First-principles data

[HSE] Sc2LaRb3Se6 (C2/m, #12): theoretical direct band gap = 3.04 eV, theoretical E_gap with SO coupling = 2.41 eV, theoretical E_g^dir (with SOC) = 3.00 eV
[HSE] Cr3O8 (Pnnm): theoretical direct band gap = 1.54 eV
[HSE] Na2TeF6 (P-31m, #162): theoretical direct band gap = 5.41 eV, theoretical E_gap with SO coupling = 5.19 eV, theoretical E_g^dir (with SOC) = 5.21 eV
[HSE] RhKTeO6 (P312, #149): theoretical direct band gap = 1.75 eV